| Formula | Space group | System | Functional | Remark | Result | lab value |
|---|---|---|---|---|---|---|
| AuHgAg$_{2}$I$_{6}$ | P1 | - | r²SCAN+rVV10 | - | nearest neighbours (Au–I) 2.68 Å; nearest neighbours (Hg–I) 2.68 Å; nearest neighbours (Ag–I) 2.77 Å | - |
| AuKCs$_{2}$F$_{6}$ | Fm-3m | - | HSE06 | doubtful: a missing or small moment may come from starting with too little spin, or none | lowest optical phonon at the zone centre (negative if imaginary) -2276 cm⁻¹ | - |
| Sr2PdAu4Sn3 | P-4m2 | - | r²SCAN | - | absorption of a small sphere in water (400 to 700 nm) 24 μm²/μm³; absorption of a small sphere in water (700 to 1350 nm) 7.0 μm²/μm³ | - |
| Pd$_{5}$Mn$_{2}$Mg | I4/mmm | - | r²SCAN | - | quadrupole coupling size (Mn) 7.90 MHz; highest NQR line (Mn) 2.37 MHz | - |
| Sr$_{7}$Ba | P-6m2 | - | r²SCAN | - | energy above hull 0.0 meV/atom; cohesive energy 1.84 eV/atom; density 2.68 g/cm³ | - |
| SnBi$_{2}$S$_{4}$ | R-3m | - | r²SCAN with the gap of HSE06, with independent particles | - | film's extinction coefficient k at 365 nm 3.23; film's refractive index n at 365 nm 4.06 | - |
| MgBaPH | P3m1 | - | PET-OMat-S (machine-learned potential) | - | shear modulus (Hill average) 26.05 GPa; Young's modulus (Hill average) 63.87 GPa; elastic constant C11 96.84 GPa; elastic constant C12 43.16 GPa; elastic constant C13 21.17 GPa; elastic constant C33 36.81 GPa | - |
| TcTlCsBr$_{6}$ | C2 | - | r²SCAN+rVV10 | - | computed band gap 1.6 eV | - |
| Cu5ZnGe | C2/c | - | r²SCAN | - | nearest neighbours (Cu–Ge) 2.38 Å; nearest neighbours (Cu–Zn) 2.42 Å; nearest neighbours (Cu–Cu) 2.48 Å | - |
| WP4 | C2/c | - | r²SCAN | - | elastic constant (C44) 66.0 GPa; elastic constant (C55) 85.6 GPa; elastic constant (C66) 173 GPa; elastic constant (C15) 13.6 GPa; elastic constant (C25) -13.8 GPa; elastic constant (C35) 30.4 GPa | - |
| InAgSc | P6$_{3}$/mmc | - | r²SCAN | - | field gradient Vzz (In) 18.1 ×10²¹ V/m²; field gradient's asymmetry (In) 0.00; quadrupole coupling size (In) 339 MHz; highest NQR line (In) 56.5 MHz | - |
| Al$_{2}$Ga$_{3}$Sc | Cmmm | - | r²SCAN | - | reflectance (450 nm) 71 %; reflectance (550 nm) 73 %; reflectance (633 nm) 71 %; reflectance (650 nm) 71 % | - |
| GaNH$_{2}$ | P3m1 | - | r²SCAN+rVV10 shifted to the HSE06 gap | - | refractive index at long wavelengths 1.83; electronic permittivity 3.36; refractive index at 589 nm 1.86; birefringence at long wavelengths 0.051; birefringence at 589 nm 0.059; Abbe number 38 | - |
| Zr$_{7}$Ba$_{2}$O$_{16}$ | R-3 | - | r²SCAN | - | formation energy -3.6 eV per atom | - |
| zircon VLuO$_{4}$ | - | - | HSE06 | - | computed band gap 4.5 eV | band gap 3.8 eV (single crystal) |
| RhNi$_{3}$As$_{8}$ | P2/m | - | r²SCAN | - | resistivity times mean free path along worst axis 43.7 ×10⁻¹⁶ Ω m² | - |
| a-Ge-Se-Si (30 at.% Se and 26 at.% Si, balance Ge) | - | - | r²SCAN+rVV10 | a learned potential made the glass | mean Born charge (Ge) 0.77 e; mean Born charge (Se) -1.94 e; mean Born charge (Si) 0.99 e | - |
| Sn$_{2}$OFBr | C2/m | - | r²SCAN-L | - | computed widest gap near the Fermi level 1.705 eV; computed gap between filled and empty levels 1.705 eV | - |
| In2Se | P-3m1 | -1% biaxial strain in the (11-20) plane | MACE-MPA-0 (machine-learned potential) | - | energy relative to the unstrained cell 0.960 meV/atom; mean in-plane stress, positive in tension -0.545 GPa | - |
| α-NbO$_{2}$ | - | under +2.4% shear between [001] and [110] | r²SCAN | - | energy relative to the unstrained cell 1.939 meV/atom; shear stress 2.207 GPa | - |
| CaBa$_{2}$TeO$_{6}$ | Fm-3m | - | r²SCAN | - | vibrational free energy (50 K) 57 meV/atom; vibrational free energy (100 K) 55 meV/atom; vibrational free energy (200 K) 42 meV/atom; vibrational free energy (298 K) 21 meV/atom; vibrational free energy (600 K) -81 meV/atom; vibrational free energy (1000 K) -272 meV/atom | - |
| YbPdGa2 | Cmcm | - | r²SCAN | - | elastic constant (C44) 38.9 GPa; elastic constant (C55) 61.9 GPa; elastic constant (C66) 22.5 GPa | - |
| YPbLiCl$_{6}$ | P-31c | - | r²SCAN shifted to the HSE06 gap+SOC | - | refractive index at long wavelengths 1.89; electronic permittivity 3.56; refractive index at 589 nm 1.94; birefringence at long wavelengths 0.006; birefringence at 589 nm 0.004; Abbe number 23 | - |
| WSc$_{2}$C$_{3}$ | C2/m | - | r²SCAN | - | bulk modulus 210 GPa | - |
| Al$_{2}$Ca$_{3}$Ge$_{2}$ | Immm | - | r²SCAN | - | shear modulus 37.6 GPa; Young's modulus 90.5 GPa; Poisson ratio 0.20; density 3.05 g/cm³; hydrostatic bulk modulus 49.8 GPa; universal anisotropy index 0.27 | - |
| AlPt$_{2}$Ti | P4/mmm | (110) surface, film 4.0 angstroms in thickness | HSE06 | doubtful: it includes the strain energy of another functional's geometry | surface energy 1.9 J/m² | - |
| P-4m2 InGaP$_{2}$ (112) [zincblende (110)] covered by I-42d AgInS$_{2}$ (110), fit 2 | - | - | r²SCAN+rVV10 | - | work of separation 1.44 J/m²; shortest distance across 2.32 Å; interface dipole 0.30 eV | - |
| AgGaCl4 | P-42c | - | r²SCAN+rVV10 | - | volume 28 Å³ per atom | - |
| MgSc2Zr | P4mm | - | r²SCAN | - | volume 24 Å³ per atom | - |
| Ba2SnS4 | P21/c | electrons | HSE06+SOC | - | Seebeck coefficient at 300 K (doping 1e+18 per cm³) -392 μV/K; Seebeck coefficient at 300 K (doping 1e+19 per cm³) -203 μV/K; Seebeck coefficient at 300 K (doping 1e+20 per cm³) -67 μV/K; Seebeck coefficient at 300 K (doping 1e+21 per cm³) -26 μV/K | - |
| RhPd$_{2}$O$_{4}$ | C2/m | - | r²SCAN | - | mean spins with what they induce (Rh) 0.93 μB | - |
| La4AgC | C2/c | - | r²SCAN | - | mean Bader charge (La) 0.86 e; mean Bader charge (Ag) -1.49 e; mean Bader charge (C) -1.97 e | - |